1. K2Pb3F8 in C2/m: DFT (r2SCAN) volume of the unit cell 571.2 Å³, number of atoms in the cell 26, volume per atom 21.97 Å³
2. hexagonal MgCsCl3: DFT (PBE) unit cell volume (10 atoms) 300.6 Å³
3. HfSnSi2O8 in P2: DFT (r2SCAN) unit-cell volume 131.0 Å³, number of formula units Z 1, volume per atom 10.92 Å³
4. CsSbS2 in P21/c: hybrid DFT (HSE06) volume of the unit cell (Z = 4) 550.7 Å³, volume per atom 34.42 Å³